First-principles data

[r²SCAN] monoclinic Li3Cr2ZrS6 [#12]: energy above hull = 41 meV/atom, cohesive energy = 4.34 eV/atom, states at Fermi level = 0.42 per eV per atom, unenhanced Sommerfeld coefficient = 12.0 mJ/(mol K²), density = 3.35 g/cm³
[r²SCAN] SrAg2Ga2 [I4/mmm]: energy above hull = 96 meV/atom, cohesive energy = 2.91 eV/atom, states at Fermi level = 0.46 per eV per atom, unenhanced Sommerfeld coefficient = 5.40 mJ/(mol K²), density = 6.62 g/cm³
[r²SCAN] tetragonal Ti2WRh [#123]: energy above hull = 52 meV/atom, cohesive energy = 6.17 eV/atom, states at Fermi level = 0.55 per eV per atom, unenhanced Sommerfeld coefficient = 5.20 mJ/(mol K²), density = 10.41 g/cm³, formation energy with spin-orbit coupling = -0.467 eV/atom
[r²SCAN] hexagonal V4C2SbAs [#187]: energy above hull = 84 meV/atom, cohesive energy = 5.40 eV/atom, states at Fermi level = 0.40 per eV per atom, unenhanced Sommerfeld coefficient = 7.60 mJ/(mol K²), density = 6.95 g/cm³, formation energy with spin-orbit coupling = -0.487 eV/atom
[r²SCAN] monoclinic LaAg9Zn3 [#12]: energy above hull = 3 meV/atom, cohesive energy = 2.77 eV/atom, states at Fermi level = 0.38 per eV per atom, unenhanced Sommerfeld coefficient = 11.6 mJ/(mol K²), density = 9.21 g/cm³
[r²SCAN] cubic Tm3Ni6Si2 [#229]: energy above hull = 0.0 meV/atom, states at Fermi level = 0.26 per eV per atom, unenhanced Sommerfeld coefficient = 6.7 mJ/(mol K²), density = 9.47 g/cm³
[r²SCAN] ZrIrPdGa [F-43m]: energy above hull = 96 meV/atom, cohesive energy = 5.70 eV/atom, states at Fermi level = 0.50 per eV per atom, unenhanced Sommerfeld coefficient = 4.68 mJ/(mol K²), density = 11.78 g/cm³, formation energy with spin-orbit coupling = -0.750 eV/atom
[r²SCAN] trigonal Sr3Zn2In2Ge4 [#164]: energy above hull = 3 meV/atom, cohesive energy = 3.13 eV/atom, states at Fermi level = 0.05 per eV per atom, unenhanced Sommerfeld coefficient = 1.3 mJ/(mol K²), density = 5.42 g/cm³
[r²SCAN] BaCeNi2As2 [P-3m1]: energy above hull = 24 meV/atom, cohesive energy = 4.51 eV/atom, states at Fermi level = 0.40 per eV per atom, unenhanced Sommerfeld coefficient = 5.70 mJ/(mol K²), density = 7.08 g/cm³
[r²SCAN] orthorhombic SrAg4Ga2 [#65]: energy above hull = 20 meV/atom, cohesive energy = 2.95 eV/atom, states at Fermi level = 0.37 per eV per atom, unenhanced Sommerfeld coefficient = 6.16 mJ/(mol K²), density = 7.60 g/cm³
[r2SCAN+rVV10] monoclinic TlCr2Se4 [#10]: energy above hull = 33 meV/atom, cohesive energy = 3.64 eV/atom, states at Fermi level = 0.32 per eV per atom, unenhanced Sommerfeld coefficient = 5.25 mJ/(mol K²), density = 5.98 g/cm³, formation energy with spin-orbit coupling = -0.674 eV/atom
[r2SCAN+rVV10] monoclinic Y6CTe5 [#12]: energy above hull = 0.0 meV/atom, cohesive energy = 5.29 eV/atom, states at Fermi level = 0.56 per eV per atom, unenhanced Sommerfeld coefficient = 16.0 mJ/(mol K²), density = 6.07 g/cm³, formation energy with spin-orbit coupling = -1.429 eV/atom
[r²SCAN] orthorhombic LaSc2NiIr2Sn3 [#38]: energy above hull = 114 meV/atom, cohesive energy = 5.25 eV/atom, states at Fermi level = 0.39 per eV per atom, unenhanced Sommerfeld coefficient = 8.28 mJ/(mol K²), density = 9.52 g/cm³, formation energy with spin-orbit coupling = -0.723 eV/atom
[r²SCAN] tetragonal Mg4ZrPd5 [#123]: energy above hull = 10 meV/atom, cohesive energy = 4.00 eV/atom, states at Fermi level = 0.45 per eV per atom, unenhanced Sommerfeld coefficient = 10.6 mJ/(mol K²), density = 7.38 g/cm³
[r2SCAN+U] PbFeIn2O6 [R3]: energy above hull = 104 meV/atom, states at Fermi level = 0.14 per eV per atom, unenhanced Sommerfeld coefficient = 3.3 mJ/(mol K²), density = 7.63 g/cm³, formation energy with spin-orbit coupling = -1.561 eV/atom
[r²SCAN] Nb2BS [P63/mmc]: energy above hull = 0.0 meV/atom, cohesive energy = 6.52 eV/atom, states at Fermi level = 0.32 per eV per atom, unenhanced Sommerfeld coefficient = 3.04 mJ/(mol K²), density = 6.68 g/cm³
[r²SCAN] cubic Y2FeGa6 [#225]: energy above hull = 23 meV/atom, cohesive energy = 3.86 eV/atom, states at Fermi level = 0.32 per eV per atom, unenhanced Sommerfeld coefficient = 6.75 mJ/(mol K²), density = 6.66 g/cm³
[r²SCAN] orthorhombic Ba2Sr [#71]: energy above hull = 22 meV/atom, cohesive energy = 1.95 eV/atom, states at Fermi level = 0.81 per eV per atom, unenhanced Sommerfeld coefficient = 5.70 mJ/(mol K²), density = 3.16 g/cm³
[r²SCAN] Sr2Ag4AuZn3 [P-4m2]: energy above hull = 83 meV/atom, cohesive energy = 2.53 eV/atom, states at Fermi level = 0.43 per eV per atom, unenhanced Sommerfeld coefficient = 10.1 mJ/(mol K²), density = 7.51 g/cm³, formation energy with spin-orbit coupling = -0.240 eV/atom
[r2SCAN+rVV10] SrInP [Pnma]: energy above hull = 20 meV/atom, cohesive energy = 3.62 eV/atom, states at Fermi level = 0.08 per eV per atom, unenhanced Sommerfeld coefficient = 0.57 mJ/(mol K²), density = 4.73 g/cm³
[r²SCAN] tetragonal Zr2AuIn [#139]: energy above hull = 43 meV/atom, cohesive energy = 4.77 eV/atom, states at Fermi level = 0.72 per eV per atom, unenhanced Sommerfeld coefficient = 6.80 mJ/(mol K²), density = 9.95 g/cm³, formation energy with spin-orbit coupling = -0.496 eV/atom
[r²SCAN] tetragonal VCoNiZn [#99]: energy above hull = 54 meV/atom, cohesive energy = 4.03 eV/atom, states at Fermi level = 0.67 per eV per atom, unenhanced Sommerfeld coefficient = 6.32 mJ/(mol K²), density = 8.20 g/cm³
[r²SCAN] monoclinic Pd5Pt5Cu2 [#12]: energy above hull = 16 meV/atom, cohesive energy = 4.80 eV/atom, states at Fermi level = 1.21 per eV per atom, unenhanced Sommerfeld coefficient = 34.3 mJ/(mol K²), density = 15.55 g/cm³, formation energy with spin-orbit coupling = -0.077 eV/atom
[r2SCAN+rVV10] orthorhombic Ba5PtSb2 [#62]: energy above hull = 0.0 meV/atom, cohesive energy = 3.94 eV/atom, states at Fermi level = 0.50 per eV per atom, unenhanced Sommerfeld coefficient = 9.52 mJ/(mol K²), density = 6.02 g/cm³, formation energy with spin-orbit coupling = -1.072 eV/atom